Calculated properties

Crystal  Space group  System  Theory  Result  measured
Hf3SnO8  P2  -  r²SCAN  maximum polar LO phonon wavenumber 774 cm⁻¹  -
laurionite-type BaHOCl  -  (010) face, 9.5 Å film  vdW-DF-cx  E_vac − E_CBM 0.5 eV  -
strontium palladium bismuth antimonide Sr₂Pd₄BiSb₃  P-4m2  -  r²SCAN  DOS(E_F) (with SOC) 0.41 per eV per atom  -
PbSi₇C₂  Imm2  -  HSE  mean atomic volume 16 Å^3/atom  -
HfMn2Ga5  I4/mmm  -  r2SCAN+DMFT at 600 K with a fixed double counting, paramagnetic, with an assumed rate for phonons  DMFT resistivity in the paramagnetic state at 600 K 158 micro-ohm cm; thermopower S (DMFT, PM phase, 600 K) -1 μV K⁻¹  -
strontium cobalt nickel germanide SrCoNiGe₂  I-4m2  -  r2SCAN + SOC  orbital magnetic moment of cobalt with spins along [110] 0.062 μ_B; orbital magnetic moment of cobalt with spins along [1 −1 0] 0.063 μ_B  -
YbRhIn₅ intermetallic  P4/mmm  -  r²SCAN  mean Yb Bader volume 16.9 Å3; mean Rh Bader volume 21.6 Å3; mean In Bader volume 24.1 Å3  -
RbCr(C2O4)2·2H2O  C2/m  -  r2SCAN+U  mean Rb Bader volume 27.3 Å3; mean Cr Bader volume 7.8 Å3; mean H Bader volume 1.5 Å3; mean C Bader volume 5.4 Å3; mean O Bader volume 16.8 Å3  -
AcAg₂BSe₄  I222  -  r²SCAN  hole effective mass (harmonic mean over directions) 0.363 m₀  -
NbPdAu intermetallic  Pnma  -  r²SCAN  interband imaginary permittivity ε″ at 0.5 eV 27; interband imaginary permittivity ε″ at 0.75 eV 25; interband imaginary permittivity ε″ at 1 eV 33; interband imaginary permittivity ε″ at 1.25 eV 35; interband imaginary permittivity ε″ at 1.5 eV 33; interband imaginary permittivity ε″ at 2 eV 23  -
Ba₂Ag₃AuZn₄ intermetallic  P-4m2  -  r²SCAN  mean atomic volume 23 Å^3/atom  -
weberite Cd₂Sb₂O₇  -  -  r²SCAN  wavenumber ν̃ of the most intense IR line 721 cm⁻¹; I_IR of the strongest band 1051 km/mol; total infrared intensity 7800 km/mol; maximum polar LO phonon wavenumber 838 cm⁻¹  -
LaPd8Au4  I4/mmm  -  r²SCAN  interband imaginary permittivity ε″ at 3 eV 15; interband imaginary permittivity ε″ at 5 eV 4.8  -
C₃₄H₃₀N₂NiO₁₂  P-1  -  r2SCAN+rVV10  2p orbital population per N atom (occupied states) 3.6; normalized first moment of the occupied N 2p projected density of states about the VBM -5.00 eV; 1s orbital population per H atom (occupied states) 0.6; normalized first moment of the occupied H 1s projected density of states about the VBM -6.57 eV; 3d orbital population per Ni atom (occupied states) 8.3; normalized first moment of the occupied Ni 3d projected density of states about the VBM -1.38 eV  -
orthorhombic WO₃  Pbcn  -  r²SCAN  E_above_hull 0.0 meV per atom; E_coh per atom 6.44 eV per atom; mass density 7.13 g/cm^3; ΔE_f with SOC -2.298 eV per atom  density = 7.16 g/cm³ (rhombic); WO3 (P21/c): cohesive energy = 2439.8 kJ/mol (atomisation enthalpy at 298 K); WO3 (monoclinic, P21/c): formation enthalpy = -842.7 kJ/mol (298 K)
CuAlTeS  Cc  -  r²SCAN  shear modulus 32.3 GPa; Young's modulus 83.8 GPa; negative ratio of transverse to axial strain 0.30; mass density 4.62 g/cm^3; bulk modulus −V(∂P/∂V) 69.2 GPa; elastic anisotropy (universal index) 0.77  -
Ti7Zn3  C2/m  -  r²SCAN  46 component of the elastic stiffness tensor in Voigt notation -1.9 GPa  -
palladium tin antimonide PdSnSb  P2₁/c  -  r²SCAN  reflectance at a wavelength of 450 nm 61 %; reflectance at a wavelength of 550 nm 59 %; reflectance at a wavelength of 633 nm 60 %; reflectance at a wavelength of 650 nm 61 %  -
Sc6NbTe2  P-62m  -  r²SCAN  DOS at the Fermi level 0.86 per eV per atom  -
CaMgGe₂O₆  C2/c  Al_Mg defect, in the growth that favours it most  r2SCAN with HSE06 band edges  defect formation energy ΔH_D,q (q = +1, E_F = E_V) -2.98 eV  -
gadolinium cobalt carbide GdCoC  P4₂/mmc  -  HSE  near-Fermi-level density of states (DOS, window half-width ≈ 0.4 eV) 0.321 states/eV per atom; spin polarisation near the Fermi level -37.22 %; maximum spin magnetic moment on a single atom 6.972 μ_B  -
Mg₃Y₂La intermetallic  P4/mmm  -  GGA-PBEsol  formation energy from the elements -0.1 eV per atom  -
Ba3UZrS6  R-3c  -  r2SCAN+rVV10 shifted to the HSE06 gap  theoretical onset–gap separation (E_onset − E_gap) 0.25 eV; threshold energy for direct absorption of 10 per micrometer 0.94 eV; absorption coefficient at 589 nm from direct transitions 14 per μm; limiting efficiency of a 0.5-micrometre-thick solar cell based on the direct absorption spectrum 16.3 %  -
cesium lithium scandium iodide Cs₂LiScI₆  P-3m1  -  r2SCAN+rVV10  bulk-to-shear modulus ratio 2.66; longitudinal sound velocity v_L 2.18 km/s; v_t 1.09 km/s; average acoustic velocity 1.22 km/s; Θ_D 107 K; minimum lattice thermal conductivity κ_min 0.21 W/m·K  -